First-principles data

r2SCAN+D4 gives Sb₄As₂Te₃(0001) surface (R-3m) a specific surface energy of 0.17 J m-2.

BEEF-vdW predicts that Pd₂Au₂AgCu₂(001) surface (C2/m) (11.8-Å-thick slab) has a specific surface energy of 1.17 J m-2.

DFT (r2SCAN) gives CoTa₃S₆(0001) surface (P6₃22) a specific surface energy of 0.55 J m-2.

DFT (r2SCAN) gives CsB₃C₂N₂(0001) surface (P-6) (remark: may be polar) a specific surface energy of 0.32 J m-2.

r2SCAN+rVV10 gives MnSn₃O₈(210) surface (P2/c) a specific surface energy of 1.66 J m-2.

r2SCAN+rVV10 gives BaPbCl₂F₂(111) surface (P4mm) a specific surface energy of 0.50 J m-2.

DFT (r2SCAN) gives Zr₄NbSi₄(101) surface (Pnma) a specific surface energy of 2.02 J m-2.

DFT (r2SCAN) gives LaIrIn₂(100) surface (Cmcm) (outermost layer LaIrIn₂, subsurface LaIrIn₂) a specific surface energy of 1.10 J m-2.